With r2SCAN meta-GGA, we obtain for Al2VTi3N2 in P3m1 a net magnetic moment μ of 0.00 Bohr magnetons per atom. Calculations on the (201) Sc4C5 surface in Pbam (outermost layer C, subsurface ScC) with r2SCAN meta-GGA yield an E_surf of 1.15 J/m^2. Calculations on RbMgInF4 in I4mm with rev-vdW-DF2 yield a m_e* of 0.62 m_0. Calculations on Sn3AgCa2 in Cm with r2SCAN meta-GGA yield a plasma energy ħω_p of 3.63 eV, a √⟨v_F²⟩ of 5.94 ×10⁵ m/s, a ρλ of 23.3 ×10⁻¹⁶ Ω m², a smallest principal plasma frequency of 2.55 eV, a max. plasma freq. of 4.07 eV and a resistivity scaling figure of merit ρλ for the best axis of 17.9 ×10⁻¹⁶ Ω m².